Calculated properties

With r2SCAN, we obtain for Cu₃PSe₄ (space group P4̄3m) an Im ε_inter at ħω = 3 eV of 6.7 and an Im ε_inter at ħω = 5 eV of 6.8.

With r²SCAN+rVV10, we obtain for the (010) facet of Bi₄Hg₃Sb₂ (space group P1̄) (remark: perhaps lowered by a distortion) an E_surf of 0.40 J/m2.

With r²SCAN and HSE06, we obtain for AuBaF₄ (space group I4/mcm) a centre of the most intense infrared absorption band of 384 1/cm, an infrared intensity IIR of the strongest IR-active phonon of 399 km/mol, a total IR intensity of 1263 km/mol and an ωLO,max of 475 1/cm.

Calculations on MgBi₄O₈ (space group P1̄) with HSE06+SOC yield a ratio of electrical conductivity to relaxation time at 900 K without doping of 0.00036 ×10¹⁸ per Ω m s.

Calculations on Ru₄MnSr₁₀O₂₀ (space group I4/m) with r2SCAN yield a modulus of elasticity in shear of 68 GPa and a Young modulus of 175 GPa.

With r2SCAN, we obtain for a neutral Pt-on-Ni antisite in NiPt₂Co (space group Pmm2) (32 atoms per supercell) a mean outward NN displacement Δr around the defect of 0.039 Å and a maximum host-atom displacement of 0.115 Å.

As measured, GaAgSe2 (I-42d) has a band gap of 1.82 eV (chalcopyrite). With r2SCAN, we obtain for chalcopyrite GaAgSe₂ a calculated smallest direct gap of 0.807 eV.

With r²SCAN+SOC, we obtain for YB₂C₂ (space group P4/mbm) (remark: The undoped crystal's own electrons and holes change the coefficient by 10 μV/K or more up to 10²¹ per cm³ at 300 K, up to 10²¹ at 600 K and up to 10²¹ at 900 K, and the second set's often at heavier doping and lower temperature too. Those values, of which some even have their sign reversed, hang on the overlap, and on giving electrons and holes the same relaxation time. r2SCAN can close a real gap. HSE06 gives these bands no gap) a Seebeck coefficient at zero doping and 300 K with 1/τ(E) ∝ DOS(E) of -4 uV/K, a Seebeck coefficient at zero doping and 600 K with 1/τ(E) ∝ DOS(E) of -4 uV/K and a Seebeck coefficient at zero doping and 900 K with 1/τ(E) ∝ DOS(E) of -2 uV/K.

With r2SCAN, we obtain for Ca3PtSi3 (space group C2/m) an average Bader charge of Ca of 1.36 e, an average Bader charge of Pt of -1.60 e and an average Bader charge of Si of -0.82 e.

With r2SCAN, we obtain for Pt2NiCu5 (space group R3m) a cell volume per atom of 12.6 Å^3/atom.

With r2SCAN, we obtain for the (121̄) facet of Ga₇Ni₁₂GeAs₄ (space group Pm) (treated as non-magnetic) an E_surf of 1.45 J/m2.

Calculations on IrRuTiSc (space group F4̄3m) with r2SCAN yield an average Bader volume of Sc of 9.1 Å^3, an average Bader volume of Ti of 9.4 Å^3, an average Bader volume of Ru of 19.8 Å^3 and an average Bader volume of Ir of 23.4 Å^3.

With HSE06+SOC, we obtain for holes in CdInSbSe (space group R3m) a 300 K Seebeck coefficient when doped to 1e+18 carriers per cubic centimeter of 311 uV/K, a 300 K Seebeck coefficient when doped to 1e+19 carriers per cubic centimeter of 145 uV/K and a 300 K Seebeck coefficient when doped to 1e+20 carriers per cubic centimeter of 55 uV/K.

With r2SCAN, we obtain for Pt2FeAl (space group Pmmn) a bulk resistivity times mean free path along the axis where the product is largest of 29.7 ×10⁻¹⁶ Ω m².

Calculations on an Y dopant on a Ca site in PdCaP₂O₇ (space group Imma) (growth conditions giving the lowest defect formation energy) with r²SCAN with HSE06 band edges yield a charge-state +1 formation energy (EF at the VB maximum) of 0.01 eV and a charge-state 0 formation energy (EF at the VB maximum) of 2.10 eV.

With r2SCAN, we obtain for Ti2FeIr (space group Fm-3m) a density of states at the Fermi level with spin-orbit coupling of 0.45 per eV per atom and an atomization energy per atom with SOC of 5.74 eV atom⁻¹.

Calculations on AmPaRa₂O₆ (space group Fm3̄m) with r2SCAN yield an E_above_hull of 0.0 meV per atom, a cohesive energy of 6.23 eV atom⁻¹, a volumetric mass density of 9.33 g/cm^3 and a spin-orbit-corrected formation energy per atom of -3.397 eV atom⁻¹.

With r2SCAN, we obtain for Pt₂Sc₃Y (space group Pmc2₁) a stiffness matrix element C44 of 18.7 GPa, a stiffness matrix element C55 of 34.2 GPa and a stiffness matrix element C66 of 28.9 GPa.

With AM05, we obtain for Cs3At2IBr3Cl3 (space group Cm) (remark: doubtful) a hole effective mass (harmonic mean over directions) of 1.401 m₀.

Calculations on LiNiO2 (space group C2/m) with r²SCAN+U yield a Vzz(Li) of -0.054 ×10²¹ V/m², an electric field gradient asymmetry η at the lithium nucleus of 0.06, a Li quadrupolar coupling constant CQ (absolute value) of 0.052 MHz, a highest NQR transition frequency for Li of 0.026 MHz, a Vzz(Ni) of -4.93 ×10²¹ V/m² and an electric field gradient asymmetry η at the nickel nucleus of 0.22.

With r2SCAN, we obtain for Sn₈Mg₃Sr₃ (space group Immm) a density of states at the Fermi level with spin-orbit coupling of 0.40 per eV per atom.

With r²SCAN+U, we obtain for PdMnAsO₆ (space group C2/c) (remark: without LO-TO splitting) a maximum zone-center phonon frequency (no LO-TO splitting) of 691 1/cm.

With r²SCAN+SOC, we obtain for p-type carriers in Ag₂SiSe₃ (space group Cmc2₁) (remark: The undoped crystal's own electrons and holes change the coefficient by 10 μV/K or more up to 10¹⁸ per cm³ at 900 K, and the second set's often at heavier doping and lower temperature too. Those values hang on the gap, and on giving electrons and holes the same relaxation time. r2SCAN usually makes a gap too narrow. HSE06 gives these bands a gap of 1.47 eV) a 900 K Seebeck coefficient when doped to 1e+18 carriers per cubic centimeter of 579 uV/K, a 900 K Seebeck coefficient when doped to 1e+19 carriers per cubic centimeter of 459 uV/K, a 900 K Seebeck coefficient when doped to 1e+20 carriers per cubic centimeter of 268 uV/K and a 900 K Seebeck coefficient when doped to 1e+21 carriers per cubic centimeter of 119 uV/K.

Calculations on Ba3Zn5Sc2O11 (space group F-43m) with r2SCAN yield a ∂Eg/∂p of 15.7 meV/GPa, a calculated band-gap deformation potential dE_g/d ln V of -1.80 eV, a calculated dE_g^dir/d ln V of -1.80 eV and a bulk modulus B of 114 GPa.